Simulation summary

When TaW₂ (I4/mmm) is calculated with PBEsol, the lowest zone-center optical phonon frequency (negative if imaginary) is 162.6 cm-1, the mean linear expansion coefficient α at 300 K is 4.717 10⁻⁶/K, the average Grüneisen parameter at 300 K is 1.645, the Cp (300 K) is 72.42 J/(mol K) and the entropy at 298.15 K is 99.06 J/(mol K).

When LaNi₂Al₅ (Immm) is calculated with PBEsol, harmonic, the ω_upper/ω_lower for the first phonon band gap (PBEsol, 1 if none) is 1.13, the ZPE (PBEsol) is 41.9 meV atom⁻¹, the vibrational entropy at 298 K (PBEsol) is 214.4 J/(mol K) and the constant-volume heat capacity at 298 K (PBEsol, harmonic approximation) is 178.4 J/(mol K).

We ran PET-OMAD-S (machine-learned potential) on LaNi₂P₂ (I4/mmm) and found that its lowest zone-center optical phonon frequency (negative if imaginary) is 78.23 cm-1, its mean linear expansion coefficient α at 300 K is 17.78 10⁻⁶/K, its average Grüneisen parameter at 300 K is 2.356, its Cp (300 K) is 119.35 J/(mol K) and its entropy at 298.15 K is 155.80 J/(mol K).

When 4H-Ge (P63/mmc) is calculated with PBEsol, the entropy at 298.15 K is 32.46 J/(mol K). Experimentally, Ge (cubic, Fd-3m) has a standard entropy of 31.09 J/(mol K) (298.15 K).

When KNbW₂Se₆ (P6̄2m) is calculated with PET-MAD, harmonic, at constant volume, on a structure that the potential relaxed and DFT didn't, the harmonic phonon heat capacity at 298 K calculated with a machine-learned potential is 233 J/(mol K).

When CsMgBr₃ (Pm3̄m) is calculated with PBEsol, harmonic, the ω_upper/ω_lower for the first phonon band gap (PBEsol, 1 if none) is 1.09, the ZPE (PBEsol) is 18.6 meV atom⁻¹ and the vibrational entropy at 298 K (PBEsol) is 242.0 J/(mol K).

When antifluorite Li2S (Fm-3m) (at 5 GPa) is calculated with PBE, the lowest zone-center optical phonon frequency (negative if imaginary) is 379.5 cm-1, the mean linear expansion coefficient α at 300 K is 14.95 10⁻⁶/K, the average Grüneisen parameter at 300 K is 1.127, the Cp (300 K) is 61.02 J/(mol K) and the entropy at 298.15 K is 53.61 J/(mol K). When Li2S (cubic, Fm-3m) at ambient pressure is measured, the standard entropy is 60.7 J/(mol K) (298 K).

When SnSiO₄ (I4₁/a) is calculated with PET-OMAD-S (machine-learned potential), the lowest zone-center optical phonon frequency (negative if imaginary) is 153.9 cm-1, the mean linear expansion coefficient α at 300 K is 6.727 10⁻⁶/K, the average Grüneisen parameter at 300 K is 1.293, the Cp (300 K) is 102.78 J/(mol K) and the entropy at 298.15 K is 88.68 J/(mol K).